Computed values

formula & space group & theory & ρλ product along the least favorable axis [×10⁻¹⁶ Ω m²] \\
\hline
ordered Hf0.5Zr0.5Rh & Cmcm & DFT-r2SCAN & 45.5 \\